Calculated properties

BaCaPuO$_6$ (P$\bar{3}$1c, No. 163) by DFT (r2SCAN) -> formation energy -2.6 eV per atom
La8PbGe5 (I-4) by DFT (r2SCAN) -> formation energy -0.9 eV per atom
ordered Mo$_{0.25}$W$_{0.75}$O$_2$F$_2$ (Imm2, No. 44) by rev-vdW-DF2 -> formation energy -2.5 eV per atom
Na2AlRhO4 (C2/m) by DFT (r2SCAN) -> formation energy -2.1 eV per atom
MgCd2P2 (P-3m1) by DFT (r2SCAN) -> formation energy -0.3 eV per atom
ZnMn2WN4 (I-4) by hybrid DFT (HSE06) -> formation energy -0.5 eV per atom
Mg2Cu3Ge (R-3m) by DFT (r2SCAN) -> formation energy -0.2 eV per atom
Ti6HfTa2In3 (Cmmm) by DFT-PBEsol -> formation energy -0.1 eV per atom